DFT results

monoclinic Na2YNpSe4 (#10) by r2SCAN+rVV10 → E_hull 3 meV per atom, energy of cohesion 4.65 eV/atom, ρ 5.51 g/cm3, heat of formation with spin-orbit effects included -1.836 eV/atom
trigonal YScWO6 (#163), electron transport by HSE06+SOC → maximum power factor per unit relaxation time (PF/τ) at room temperature 11 ×10¹⁰ W/(m K² s), maximum power factor per unit relaxation time (PF/τ) at 600 K 13 ×10¹⁰ W/(m K² s), maximum power factor per unit relaxation time (PF/τ) at 900 K 12 ×10¹⁰ W/(m K² s)
BaPdAgCd (R3m) by GGA-PBEsol → Debye temperature from elastic constants 184.4 K
cubic PdAgZnAl (#216), constrained to the PdAgZnIn lattice by GGA-PBEsol → elastic tensor component C44 45.05 GPa, Hill-averaged Poisson ratio 0.369
Fe2Pd12ZnHg (I4/mmm) by GGA-PBEsol → density of states within about 0.4 eV of the Fermi energy 0.879 states/eV per atom, spin polarisation near the Fermi level -15.58 %, largest atomic spin magnetic moment 3.204 μB, enthalpy of mixing ΔH_mix from the P4/mmm end members FePd6Zn and FePd6Hg 6.882 meV per atom
orthorhombic Sr4Pd8Bi3Sb (#42) by HSEsol → computed VBM–CBM gap 0.0 eV
monoclinic TmOF (#14) by r2SCAN meta-GGA → a-axis lattice thermal conductivity at room temperature (r2SCAN, phonon BTE) 6.24 W/(m·K), lattice thermal cond. κ_latt ∥ b (T = 300 K, r2SCAN, Boltzmann eq.) 8.23 W/(m·K), lattice thermal conductivity κ_L in the c direction at room temperature from the phonon BTE with the r2SCAN functional 9.86 W/(m·K), phonon mean-free-path at a normalised accumulated thermal conductivity of 0.5 at room temperature (Peierls–Boltzmann equation, r²SCAN) 34.4 nm, direction-averaged phonon thermal conductivity of the isotopically pure crystal at room temperature from the Boltzmann transport equation with r2SCAN 8.20 W/(m·K), Γ_4ph/Γ_total of heat-carrying phonons at room temperature (r2SCAN, BTE) 6.6 %
trigonal KSr2Nb3O9 (#164) by r2SCAN meta-GGA → absorption cross section per unit volume of a small sphere in water from 400 to 700 nm 2.4 μm²/μm³, absorption cross section per unit volume of a small sphere in water from 700 to 1350 nm 51 μm²/μm³
platinum disulfide (0001) deposited on hexagonal gallium nitride (10-10) by r2SCAN+rVV10 → ideal work of separation (W_sep) 0.49 J/m², minimum distance across the interface d_min 1.82 Å, interfacial dipole 1.08 eV
rhombohedral RhIrS3 (#148) by HSE06 hybrid DFT → computed E_g^dir 1.77 eV
rhombohedral MnCr2SiSe6 (#146), -1% (0001) biaxial strain by HSE06 hybrid DFT → magnetic moment per atom 1.1 μ_B/atom
orthorhombic ZnSbF7 (#74) by HSE06 hybrid DFT → computed E_g^dir 5.72 eV, bandgap calculated with spin–orbit coupling (SOC) 5.72 eV, computed SOC-corrected minimum direct gap 5.72 eV
monoclinic Ag2AuAlF6 (#12) by r2SCAN+SOC → intrinsic thermopower at 900 K -743 μV/K
chernovite (YAsO4), temperature: 300 by r2SCAN meta-GGA → lattice thermal conductivity κ_L in the c direction at room temperature from the phonon BTE with the r2SCAN functional 18.04 W/(m·K), lattice heat conductivity over linear thermal expansivity (λ_lat/α) at room temperature with the r2SCAN functional 3.54 MW/m
hexagonal Hf2ZrCr3N6 (#189), constrained to the Hf2ZrMo3N6 lattice by GGA-PBEsol (remark: doubtful: the average over energy may be far from the value at the Fermi level itself, and can even change the other way) → density of states within about 0.4 eV of the Fermi energy 0.688 states/eV per atom
lanthanum copper oxyselenide (102)/lanthanum oxyorthosilicate (10-1) heterointerface by r2SCAN+rVV10 with HSE06 band edges → valence-band edge of LaCuOSe above that of La2SiO5 2.65 eV, conduction-band edge of LaCuOSe above that of La2SiO5 -0.97 eV
orthorhombic Cu(NO3)2 (#31) by r2SCAN meta-GGA → shear modulus of elasticity 11.2 GPa, Young's modulus 27.5 GPa, Poisson's ratio (μ) 0.23, ρ 2.64 g/cm3, bulk modulus −V(∂P/∂V) 16.0 GPa, elastic anisotropy index Aᵁ 2.6
SrLa2Se4 (I-42d), electrons by r2SCAN+SOC → S at carrier concentration 1e+18 cm⁻³ and T = 900 K -754 μV/K, S at carrier concentration 1e+19 cm⁻³ and T = 900 K -557 μV/K, S at carrier concentration 1e+20 cm⁻³ and T = 900 K -362 μV/K, S at carrier concentration 1e+21 cm⁻³ and T = 900 K -185 μV/K
monoclinic HgSnS (#11), electron transport by HSE06+SOC → maximum power factor per unit relaxation time (PF/τ) at room temperature 14 ×10¹⁰ W/(m K² s), maximum power factor per unit relaxation time (PF/τ) at 600 K 45 ×10¹⁰ W/(m K² s), maximum power factor per unit relaxation time (PF/τ) at 900 K 79 ×10¹⁰ W/(m K² s)
Sr3Cu2Zn2As4 (P-3m1) by DFT-LDA → density of states within about 0.4 eV of the Fermi energy 0.104 states/eV per atom
trigonal Ti2OF5 (#154) by r2SCAN+U → computed E_g^dir 0.83 eV
rhombohedral PdTiF6 (#148) by r2SCAN meta-GGA → mean on-site force constant Φ_ii of Pd 217 N/m, mean on-site force constant Φ_ii of Ti 463 N/m, mean on-site force constant Φ_ii of F 130 N/m
orthorhombic Sc6InAl5 (#71) by r2SCAN meta-GGA → aluminum 3p occupation number per atom 2.4, E_F-referenced center of mass of the occupied Al 3p partial DOS -2.75 eV
tetragonal Fe(SeO4)Cl (#129) by r2SCAN+U shifted to the HSE06 gap → long-wavelength refractive index 1.99, optical permittivity ε_opt 3.95, 589 nm refractive index 2.08, birefringence Δn at long wavelengths 0.200, birefringence at 589 nm 0.252, Abbe number V_d 13